Calculated properties

* Ta4Mn5Al [P4/mmm]: DFT-r2SCAN (remark: metallic, and in good metals electrons carry most of the heat) Pugh's ductility index (B/G) 1.79, longitudinal sound velocity vL 5.29 km/s, S-wave velocity VS 3.00 km/s, Debye-averaged speed of sound 3.33 km/s, θD 407 K, minimum phonon thermal conductivity 1.1 W m⁻¹ K⁻¹